ScPdF6 (P-1); HSE06; minimum optical phonon frequency ω_min at the Γ point (imaginary modes negative) 80.27 cm^-1